DFT results

[PBEsol] Al2AsSb in P-4m2: conventional cell volume (4 atoms) = 103.6 Å³
[MACE-MPA-0+D3(BJ) (machine-learned potential)] Zn4HgCdS6 in P3m1: unit-cell volume (Z = 1) = 256.9 Å³
[PBE] Zr3CeO8 in Pm-3m: volume of the conventional unit cell = 141.0 Å³, number of formula units Z = 1, volume per atom = 11.75 Å³
[PET-MAD-S 1.6 (machine-learned potential)] WMoSi4 in C2/m: volume of the conventional unit cell = 159.7 Å³, number of atoms in the cell = 12
[r²SCAN] Mn3Al in Pmmm: unit cell volume = 55.64 Å³, number of atoms in the cell = 4
[r2SCAN-L] Ca2Ba2P2O in I4/mmm: unit cell volume (14 atoms) = 356.5 Å³, volume per atom = 25.46 Å³
[MACE-MPA-0 (machine-learned potential)] AlLa2SrN in P4/mmm: unit-cell volume (5 atoms) = 132.2 Å³
[SevenNet-0 (machine-learned potential)] Li3SbNi2O6 in C2/m: cell volume V = 232.9 Å³, number of formula units Z = 2